Calculations on In2Se3-oct on BiITe with r2SCAN+rVV10 with HSE06 band edges yield a CBO (In2Se3-oct relative to BiITe) of -0.653 eV.
With r2SCAN+rVV10 with HSE06 band edges, we obtain for WSeS on ZrS2 a CBO (WSeS relative to ZrS2) of 0.989 eV.
With r2SCAN+rVV10 with HSE06 band edges, we obtain for a ZrSSe/WSSe heterobilayer a CBO (ZrSSe relative to WSSe) of -1.57 eV.
Calculations on a GaS/PtTeS heterobilayer with r2SCAN+rVV10 with HSE06 band edges yield a CBO (GaS relative to PtTeS) of 1.67 eV.
With r2SCAN+rVV10 with HSE06 band edges, we obtain for WSTe on HfSeS (remark: unreliable, as it has next to no gap) a CBO (WSTe relative to HfSeS) of 1.514 eV.
With r2SCAN+rVV10 with HSE06 band edges, we obtain for an InSe/SnS2 heterobilayer a CBO (InSe relative to SnS2) of 0.838 eV.
Calculations on a MoO3/ZrSSe heterobilayer with r2SCAN+rVV10 with HSE06 band edges (remark: unreliable, as it has next to no gap) yield a CBO (MoO3 relative to ZrSSe) of -0.852 eV.
Calculations on LaOBr on ZrSeS with r2SCAN+rVV10 with HSE06 band edges yield a CBO (LaOBr relative to ZrSeS) of 2.52 eV.
Calculations on a MoS2/WSe2 heterobilayer with r2SCAN+rVV10 with HSE06 band edges yield a CBO (MoS2 relative to WSe2) of -0.633 eV.
Calculations on an arsenene/BiI3 heterobilayer with r2SCAN+rVV10 with HSE06 band edges yield a CBO (arsenene relative to BiI3) of 1.08 eV.